Simulation summary

1. Hf2NbC3 [Immm]: r²SCAN unit-cell volume (12 atoms) 144.2 Å³, volume per atom 12.02 Å³
2. Se [P3_121]: PET-MAD-S 1.6+D3(BJ) (machine-learned potential) (remark: doubtful: it relaxed to a cell whose proportions differ from the given one's by over 8%) unit-cell volume 82.76 Å³, number of atoms in the cell 3
3. Sr2CdAs2 [Pmmn]: HSE06 unit-cell volume 289.8 Å³, number of atoms in the cell 10
4. Al4Co3Ru [Im-3m]: RPBE unit-cell volume 199.6 Å³, number of atoms in the cell 16